Calculated properties

Within r2SCAN, sodium copper chloride (Na₂CuCl₃) (space group I4/mmm, #139) is found to have a unit-cell volume of 239.1 Å³, a number of formula units Z of 2 and a volume per atom of 19.92 Å³.
Within SevenNet-0 (machine-learned potential), tungsten molybdenum nitride (W₂MoN₃) (space group Imm2, #44) is found to have a unit-cell volume (24 atoms) of 249.3 Å³.
GePb₂Si₂ (space group R-3m, #166) was studied in PET-OMAD-S (machine-learned potential), where its unit-cell volume (hexagonal axes, 30 atoms) equals 796.6 Å³.
Within r2SCAN+rVV10, tungsten iodide (WI₆) (space group R-3, #148) is found to have a unit-cell volume (hexagonal axes) of 761.9 Å³ and a number of formula units Z of 3.
Bi2Te3 (space group Cm) was studied in PET-OMAD-S+D3(BJ) (machine-learned potential), where its unit-cell volume equals 320.3 Å³ and its number of atoms in the cell equals 10.
Within PBEsol, HfAu₆Ga intermetallic (space group P4/mmm, #123) is found to have a unit-cell volume (Z = 1) of 139.4 Å³.
As₂CaFe₄O₂₄S₄ (space group Fddd, #70) was studied in r2SCAN+rVV10, where its unit-cell volume equals 3343 Å³, its number of atoms in the cell equals 280 and its volume per atom equals 11.94 Å³.
BaNiGa₂ intermetallic (space group Cmcm, #63) was studied in r2SCAN, where its unit-cell volume (Z = 4) equals 350.7 Å³.
Within r2SCAN, calcium gold phosphide (CaAu₄P₂) (space group R-3m, #166) is found to have a unit-cell volume (hexagonal axes, 21 atoms) of 400.3 Å³.
Within r2SCAN, Nb₂Ni₃CdSn₃ intermetallic (space group C222, #21) is found to have a unit-cell volume of 655.6 Å³, a number of formula units Z of 4 and a volume per atom of 18.21 Å³.
cobalt titanium sulfide (CoTi₃S₆) (space group R-3, #148) was studied in r2SCAN, where its unit-cell volume (hexagonal axes) equals 514.8 Å³ and its number of formula units Z equals 3.
kesterite CdCu₂GeS₄ (space group I-4, #82) was studied in HSE06, where its unit-cell volume equals 323.2 Å³, its number of atoms in the cell equals 16 and its volume per atom equals 20.20 Å³.
Within r2SCAN, cesium barium tungsten oxide (Cs₂BaW₂O₈) (space group R-3m, #166) is found to have a unit-cell volume (hexagonal axes, 39 atoms) of 778.8 Å³.
MnSb2F12 (space group P-1) was studied in PBE, where its unit-cell volume equals 254.2 Å³ and its number of formula units Z equals 1.
Within rVV10, SiSe (space group Cmc21) is found to have a unit-cell volume of 198.7 Å³ and a number of formula units Z of 4.
Within r2SCAN+rVV10, As₂Ge₃P (space group C2/m, #12) is found to have a unit-cell volume (24 atoms) of 551.5 Å³.